Q: What does r²SCAN give for Ge1 Ir1 Si1 Ti1 (space group Cmmm)?
A: The conventional cell volume (Z = 4) is 230.8 Å³.

Task: estimate the r²SCAN result for O6 Se1 Sr2 Zn1 (space group P21).
Answer: unit cell volume 304.8 Å³ and number of atoms in the cell 20

Q: What does r2SCAN+rVV10 give for As1 Br6 Hg1 Rb2 (space group Fm-3m)?
A: The unit cell volume is 1325 Å³, the number of atoms in the cell is 40 and the volume per atom is 33.13 Å³.

Task: estimate the PET-OMat-S (machine-learned potential) result for Al7 As3 N2 P2 (space group R3m).
Answer: cell volume V (hexagonal axes) 789.6 Å³ and number of atoms in the cell 42